Calculated properties

Calculations on RaSrPd2O6 [P3m1] with PBEsol yield a cell volume (Z = 1) of 147.9 Å³.
With PBEsol, we obtain for Pb2TiNbO6 [P4/mmm] a cell volume (Z = 1) of 126.4 Å³ and a volume per atom of 12.64 Å³.
With r2SCAN, we obtain for RbMn2AsPo [P4/nmm] a cell volume (10 atoms) of 286.7 Å³.
Calculations on rock-salt ScN with PET-OMat-S (machine-learned potential) yield a cell volume of 92.23 Å³ and a number of atoms in the cell of 8.